Task: estimate the r²SCAN result for tetragonal MnNi2Ir (#119).
Answer: states at the Fermi level per eV per atom of its element (Mn 3d) 0.39, states at the Fermi level per eV per atom of its element (Ni 3d) 0.75 and states at the Fermi level per eV per atom of its element (Ir 5d) 0.70

Task: estimate the r²SCAN result for orthorhombic Ba2Zn5Ge (#63).
Answer: states at the Fermi level per eV per atom of its element (Ba 5d) 0.93, states at the Fermi level per eV per atom of its element (Zn 3d) 0.006, states at the Fermi level per eV per atom of its element (Ge 4s) 0.020 and states at the Fermi level per eV per atom of its element (Ge 4p) 0.50

Task: estimate the r²SCAN result for CuAgAl2 (P4/mmm).
Answer: states at the Fermi level per eV per atom of its element (Cu 3d) 0.10, states at the Fermi level per eV per atom of its element (Ag 4d) 0.085 and states at the Fermi level per eV per atom of its element (Al 3p) 0.27

Q: What does r²SCAN give for rhombohedral CrPt2Sn4 (#166)?
A: The states at the Fermi level per eV per atom of its element (Cr 3d) is 0.49, the states at the Fermi level per eV per atom of its element (Pt 5d) is 0.15, the states at the Fermi level per eV per atom of its element (Sn 5s) is 0.049 and the states at the Fermi level per eV per atom of its element (Sn 5p) is 0.30.

Task: estimate the r²SCAN result for orthorhombic La3GaSn2 (#62).
Answer: states at the Fermi level per eV per atom of its element (La 5d) 0.69, states at the Fermi level per eV per atom of its element (La 4f) 0.049, states at the Fermi level per eV per atom of its element (Ga 4s) 0.054, states at the Fermi level per eV per atom of its element (Ga 4p) 0.17, states at the Fermi level per eV per atom of its element (Sn 5s) 0.011 and states at the Fermi level per eV per atom of its element (Sn 5p) 0.16

Q: What does r²SCAN give for orthorhombic Zr2Ga3 (#43)?
A: The states at the Fermi level per eV per atom of its element (Zr 4d) is 0.86, the states at the Fermi level per eV per atom of its element (Ga 4s) is 0.012 and the states at the Fermi level per eV per atom of its element (Ga 4p) is 0.16.

Q: What does r²SCAN give for MnAl2 (Cmmm)?
A: The states at the Fermi level per eV per atom of its element (Mn 3d) is 0.56 and the states at the Fermi level per eV per atom of its element (Al 3p) is 0.11.

Q: What does r²SCAN give for TaV6Mo2 (C2/m)?
A: The states at the Fermi level per eV per atom of its element (Ta 5d) is 0.65, the states at the Fermi level per eV per atom of its element (V 3d) is 1.27 and the states at the Fermi level per eV per atom of its element (Mo 4d) is 0.45.

Task: estimate the r²SCAN result for tetragonal SrCoNiGe2 (#119).
Answer: states at the Fermi level per eV per atom of its element (Sr 4d) 0.27, states at the Fermi level per eV per atom of its element (Co 3d) 0.51, states at the Fermi level per eV per atom of its element (Ni 3d) 0.44, states at the Fermi level per eV per atom of its element (Ge 4s) 0.030 and states at the Fermi level per eV per atom of its element (Ge 4p) 0.30

Q: What does r²SCAN give for orthorhombic Ca3Ga5 (#63)?
A: The states at the Fermi level per eV per atom of its element (Ca 3d) is 0.21, the states at the Fermi level per eV per atom of its element (Ga 4s) is 0.024 and the states at the Fermi level per eV per atom of its element (Ga 4p) is 0.21.

Task: estimate the r²SCAN+rVV10 result for BaSr2BiN (P4/mmm).
Answer: states at the Fermi level per eV per atom of its element (Ba 5d) 0.011, states at the Fermi level per eV per atom of its element (Sr 4d) 0.007, states at the Fermi level per eV per atom of its element (Bi 6s) 0.001, states at the Fermi level per eV per atom of its element (Bi 6p) 0.001 and states at the Fermi level per eV per atom of its element (N 2p) 0.044

Q: What does r²SCAN give for trigonal LaMgZn2Si2 (#164)?
A: The states at the Fermi level per eV per atom of its element (La 5d) is 0.57, the states at the Fermi level per eV per atom of its element (La 4f) is 0.10, the states at the Fermi level per eV per atom of its element (Zn 3d) is 0.012 and the states at the Fermi level per eV per atom of its element (Si 3p) is 0.21.